Computed values

Q: What does r2SCAN, with independent particles give for AlTi4ON2 in P6_3/mmc?
A: The film extinction coefficient at 365 nm is 2.13 and the film refractive index at 365 nm is 1.56.

Task: estimate the r2SCAN, with independent particles result for Fe2CoAl in Immm.
Answer: film extinction coefficient at 365 nm 2.52 and film refractive index at 365 nm 2.31